Within RPBE, the (010) MgZr2N3 surface [Pnma] (slab: large) is found to have an adsorption energy of NH3 by RPBE of -0.46 eV.

the (001) HfTaN surface [P4/nmm] (terminated by N over Hf) was studied in r²SCAN, where its tensile surface stress averaged over directions equals 5.0 N/m.

Mg3Ag4Ga4 [C2/m] was studied in r²SCAN, where its resistivity times mean free path along worst axis equals 20.2 ×10⁻¹⁶ Ω m².

Within r2SCAN+rVV10, LiMg6Ga2AlTe9 [Cm] is found to have a density of 4.02 g/cm³, an energy above competing phases of 36 meV/atom and a cohesive energy of 3.19 eV/atom.